Calculated properties

[r²SCAN+rVV10] FeTaTe4 (Pmn21): net magnetic moment of the monolayer = 0.87 μB per formula unit, monolayer thickness excluding van der Waals radii = 3.98 Å, single-layer strain on separation from the parent crystal = -0.7 %, repeat distance per layer in the bulk = 6.70 Å, closest atomic contact between neighboring layers = 3.81 Å
[r²SCAN+U+rVV10] F12 Ni1 V2 (P-1, No. 2): net magnetic moment of the monolayer = 2 μB per formula unit, monolayer thickness excluding van der Waals radii = 7.00 Å, single-layer strain on separation from the parent crystal = 0.0 %, repeat distance per layer in the bulk = 8.05 Å, closest atomic contact between neighboring layers = 2.80 Å